First-principles data

monoclinic CaAsP (C2) was studied in r2SCAN, where its maximum phonon frequency equals 417 1/cm, its first moment of the normalized phonon density of states equals 192 1/cm, its Debye temperature from the mean lattice vibrational frequency equals 369 K, its maximum phonon gap width Δω_max equals 57 1/cm, its zero-point energy equals 35.8 meV/atom and its isochoric specific heat capacity (298 K) equals 0.471 J/(g K). Within r2SCAN+rVV10, RbNaCd2Br6 (R3) is found to have an effective mass of electrons in the (001) plane of 0.37 m0 and an electron effective mass along the c axis of 0.29 m0. Within r2SCAN+rVV10, triclinic OsEuLa6Br12 (P-1) is found to have an average volume of lanthanum atoms by Bader partitioning of 23.7 Å^3, an average volume of europium atoms by Bader partitioning of 21.0 Å^3, an average volume of osmium atoms by Bader partitioning of 37.1 Å^3 and an average volume of bromine atoms by Bader partitioning of 42.4 Å^3. Within r2SCAN-L, tetragonal ZnMnSi (P4/nmm) (remark: not the ground state) is found to have a total magnetic moment per atom of 0.63 μB per atom.